Simulation summary

Task: estimate the DFT (r2SCAN) result for Y5S7 (C2/m).
Answer: total spin moment per formula unit 0.00 μB

Task: estimate the DFT (LDA) result for Sc2VZnN (P4/mmm) (remark: another spin order may be lower).
Answer: total spin moment per formula unit 1.06 μB

Task: estimate the DFT (r2SCAN) result for triclinic Na3SbO (P1).
Answer: total spin moment per formula unit 0.00 μB

Q: What does r²SCAN+U give for monoclinic Ga2UCl6 (P21/c)?
A: The total spin moment per formula unit is 2.00 μB.

Q: What does DFT (r2SCAN) give for tetragonal CuMg3O4 (I4/mmm) (remark: the magnetic order is undecided)?
A: The total spin moment per formula unit is 1.00 μB.

Task: estimate the DFT (r2SCAN) result for trigonal Ba2Sr2Os2O9 (P321).
Answer: total spin moment per formula unit 0.00 μB

Task: estimate the r²SCAN+rVV10 result for trigonal Ag2HfCl6 (P-31c).
Answer: total spin moment per formula unit 0.00 μB

Q: What does HSEsol give for AgCd2InS4 (Cm)?
A: The total spin moment per formula unit is 0.00 μB.

Q: What does BEEF-vdW give for tetragonal UNiBi2 (P4/nmm) (remark: not the ground state)?
A: The total spin moment per formula unit is 2.20 μB.

Q: What does DFT (r2SCAN) give for monoclinic sodium hydrogen sulfide (NaSH) (P21/m)?
A: The total spin moment per formula unit is 0.00 μB.

Q: What does r²SCAN+rVV10 give for triclinic Ag2Fe3Cl13 (P1)?
A: The total spin moment per formula unit is 13.00 μB.

Q: What does DFT (r2SCAN) give for orthorhombic YNiCu (Cmcm)?
A: The total spin moment per formula unit is 0.00 μB.

Task: estimate the DFT (r2SCAN) result for trigonal CdPt2Se3 (P-3m1).
Answer: total spin moment per formula unit 0.00 μB

Task: estimate the DFT (r2SCAN) result for monoclinic FeMo17N36 (Cm) (remark: the magnetic order is undecided).
Answer: total spin moment per formula unit 2.00 μB

Q: What does DFT (r2SCAN) give for trigonal IrPd7Bi2Sb6 (P-3m1)?
A: The total spin moment per formula unit is 0.00 μB.

Task: estimate the DFT (PBEsol) result for rhombohedral HfWN3 (R-3).
Answer: total spin moment per formula unit 0.00 μB

Q: What does DFT (PBE) give for tetragonal PrMn2Ge2C (P4/mmm) (remark: another spin order may be lower)?
A: The total spin moment per formula unit is 3.91 μB.

Q: What does r²SCAN+rVV10 give for TlTaO2I2 (Amm2)?
A: The total spin moment per formula unit is 0.00 μB.

Q: What does r²SCAN+U give for TlMn2OF7 (Imm2) (remark: the magnetic order is undecided)?
A: The total spin moment per formula unit is 8.00 μB.

Task: estimate the LAK result for tetragonal RhCo2Pt2Al5 (P4/mmm) (remark: another spin order may be lower).
Answer: total spin moment per formula unit 1.69 μB

Task: estimate the r²SCAN+rVV10 result for tetragonal Hg8Pb (I4/mmm).
Answer: total spin moment per formula unit 0.00 μB

Q: What does r²SCAN+rVV10 give for trigonal Sc6Ge7Br14Cl18 (P3)?
A: The total spin moment per formula unit is 0.00 μB.

Task: estimate the r²SCAN+rVV10 result for monoclinic Rb2LaSbSe4 (Cm).
Answer: total spin moment per formula unit 0.00 μB

Q: What does DFT (r2SCAN) give for CsAgPO4 (Cmme)?
A: The total spin moment per formula unit is 0.00 μB.

Q: What does r²SCAN+rVV10 give for Ca2Sc2O5 (Pnma)?
A: The total spin moment per formula unit is 0.00 μB.

Task: estimate the r²SCAN+U result for Mg2Ni3O8 (P63mc).
Answer: total spin moment per formula unit 0.00 μB

Q: What does r²SCANh give for tetragonal cuprous sulfide?
A: The total spin moment per formula unit is 0.00 μB.

Task: estimate the HSE03 result for orthorhombic Mn2FeCo (Imm2) (remark: another spin order may be lower).
Answer: total spin moment per formula unit 11.52 μB

Task: estimate the HSEsol result for rhombohedral Hg3In2Se6 (R3).
Answer: total spin moment per formula unit 0.00 μB

Task: estimate the hybrid DFT (HSE06) result for Gd3Ag2Al (P4/mmm) (remark: another spin order may be lower).
Answer: total spin moment per formula unit 22.27 μB

Q: What does r²SCAN+rVV10 give for β-gallium(II) telluride?
A: The total spin moment per formula unit is 0.00 μB.

Q: What does DFT (r2SCAN) give for hexagonal Mg5Pt3 (P63/mcm)?
A: The total spin moment per formula unit is 0.00 μB.